| crystal | space group | case | method | remark | result |
|---|---|---|---|---|---|
| TiPd2Zn3 | P4mm | - | PBEsol+DMFT | - | electronic specific heat coefficient C_el/T 18.006 mJ/(mol K²) |
| BaPdAl | Pbcm | - | DFT-r2SCAN | - | E_above_hull 34 meV per atom; cohesive energy E_c 3.85 eV per atom; Fermi-level density of states 0.44 per eV per atom; band value of the electronic specific heat coefficient 3.12 mJ/(mol K²); density ρ 5.97 g/cm^3 |
| La2ZnGa | P4/mmm | - | DFT-r2SCAN | - | E_above_hull 37 meV per atom; cohesive energy E_c 3.52 eV per atom; Fermi-level density of states 1.15 per eV per atom; band value of the electronic specific heat coefficient 10.88 mJ/(mol K²); density ρ 6.42 g/cm^3 |
| PuPt | Cmcm | - | DFT-r2SCAN | - | E_above_hull 0.0 meV per atom; cohesive energy E_c 5.52 eV per atom; Fermi-level density of states 0.85 per eV per atom; band value of the electronic specific heat coefficient 4.02 mJ/(mol K²); density ρ 15.74 g/cm^3; spin-orbit-corrected formation energy per atom -1.016 eV per atom |
| La2Pd3PtGa4 | P-4m2 | - | DFT-r2SCAN | - | E_above_hull 20 meV per atom; cohesive energy E_c 4.64 eV per atom; Fermi-level density of states 0.65 per eV per atom; band value of the electronic specific heat coefficient 15.2 mJ/(mol K²); density ρ 9.09 g/cm^3; spin-orbit-corrected formation energy per atom -0.911 eV per atom |
| Nb2WGa2 | P4/mbm | - | DFT-r2SCAN | - | E_above_hull 50 meV per atom; cohesive energy E_c 5.59 eV per atom; Fermi-level density of states 0.31 per eV per atom; band value of the electronic specific heat coefficient 3.65 mJ/(mol K²); density ρ 10.52 g/cm^3; spin-orbit-corrected formation energy per atom -0.287 eV per atom |
| Hf3NbC3N | Amm2 | - | PBEsol+DMFT | - | electronic specific heat coefficient C_el/T 5.040 mJ/(mol K²) |
| melt-quenched amorphous 69ZnO·8.6Ga2O3·16.1SnO2·6.3In2O3 | - | - | r2SCAN+rVV10 | a learned potential made the glass | S_vib(300 K) 2.63 k_B per atom; ZPVE 61.8 meV per atom |
| Ti3Cr2N4 | C2/m | at 4 GPa | PBEsol+DMFT | - | electronic specific heat coefficient C_el/T 13.950 mJ/(mol K²) |
| defect chalcopyrite ZnGa2S4 | - | - | DFT-r2SCAN | - | entropy of lattice vibrations at 50 K 18.2 J/(mol K); entropy of lattice vibrations at 100 K 59.5 J/(mol K); entropy of lattice vibrations at 200 K 136.5 J/(mol K); entropy of lattice vibrations at 298 K 195.3 J/(mol K); entropy of lattice vibrations at 600 K 309.4 J/(mol K); entropy of lattice vibrations at 1000 K 396.9 J/(mol K) |
| BaZrN2 | P4/nmm | - | r2SCAN, harmonic, at constant volume | - | harmonic heat capacity C_V at 298 K (r2SCAN) 82.0 J/(mol K) |
| CoIr4 | I4/m | - | DFT-r2SCAN | - | E_above_hull 6 meV per atom; cohesive energy E_c 6.64 eV per atom; Fermi-level density of states 0.77 per eV per atom; band value of the electronic specific heat coefficient 9.10 mJ/(mol K²); density ρ 20.15 g/cm^3; spin-orbit-corrected formation energy per atom 0.000 eV per atom |
| RuCu3Si3 | R3 | - | PET-MAD, harmonic, on a structure that the potential relaxed and DFT didn't | - | upper edge divided by lower edge of the lowest-frequency gap in the phonon spectrum computed with a machine-learning force field (1 without a gap) 1.1; zero-point vibrational energy (ZPVE) from a machine-learning interatomic potential 41.2 meV per atom; vibrational entropy at 298 K by a learned potential 192.5 J/(mol K) |
| melt-quenched amorphous (ZrO2)0.8(HfO2)0.2 | - | - | r2SCAN+rVV10 | a learned potential made the glass | S_vib(300 K) 2.31 k_B per atom; ZPVE 67.8 meV per atom |
| melt-quenched amorphous Si65H35 (mass density 1.953 g cm⁻³) | - | - | r2SCAN+rVV10 | a learned potential made the glass; the alloy has partly unmixed | S_vib(300 K) 1.91 k_B per atom; ZPVE 111 meV per atom |
| Sr2CaBiN | P4/mmm | - | r2SCAN+rVV10 | - | heat capacity C_v at 50 K 48.5 J/(mol K); heat capacity C_v at 100 K 83.5 J/(mol K); heat capacity C_v at 200 K 109.0 J/(mol K); heat capacity C_v at 298 K 116.5 J/(mol K); heat capacity C_v at 600 K 122.5 J/(mol K); heat capacity C_v at 1000 K 124.0 J/(mol K) |
| ErRh2Si2 | I4/mmm | - | DFT-r2SCAN | - | E_above_hull 0.0 meV per atom; Fermi-level density of states 0.42 per eV per atom; band value of the electronic specific heat coefficient 5.00 mJ/(mol K²); density ρ 8.91 g/cm^3 |
| LaCrB4 | Pbam | - | DFT-r2SCAN | - | E_above_hull 39 meV per atom; cohesive energy E_c 5.86 eV per atom; Fermi-level density of states 0.05 per eV per atom; band value of the electronic specific heat coefficient 0.72 mJ/(mol K²); density ρ 5.89 g/cm^3 |
| YV2O6 | P-31m | - | PBEsol+DMFT | - | electronic specific heat coefficient C_el/T 67.266 mJ/(mol K²) |
| C36 ScFe2 | P63/mmc | - | DFT-r2SCAN | - | heat capacity C_v at 50 K 10.2 J/(mol K); heat capacity C_v at 100 K 38.4 J/(mol K); heat capacity C_v at 200 K 62.4 J/(mol K); heat capacity C_v at 298 K 68.7 J/(mol K); heat capacity C_v at 600 K 73.2 J/(mol K); heat capacity C_v at 1000 K 74.4 J/(mol K) |
| Ca6Ni5O15 | P2_1 | - | r2SCAN+U | - | entropy of lattice vibrations at 50 K 21 J/(mol K); entropy of lattice vibrations at 100 K 96 J/(mol K); entropy of lattice vibrations at 200 K 291 J/(mol K); entropy of lattice vibrations at 298 K 468 J/(mol K); entropy of lattice vibrations at 600 K 858 J/(mol K); entropy of lattice vibrations at 1000 K 1173 J/(mol K) |
| SrAgGa | P6_3/mmc | - | DFT-r2SCAN | - | E_above_hull 85 meV per atom; cohesive energy E_c 2.86 eV per atom; Fermi-level density of states 0.67 per eV per atom; band value of the electronic specific heat coefficient 4.74 mJ/(mol K²); density ρ 5.67 g/cm^3 |
| Ti3Pt5Ag4 | Cm | - | PBEsol+DMFT | - | electronic specific heat coefficient C_el/T 21.56 mJ/(mol K²) |
| MoWO5 | Amm2 | - | PBEsol+DMFT | - | electronic specific heat coefficient C_el/T 8.848 mJ/(mol K²) |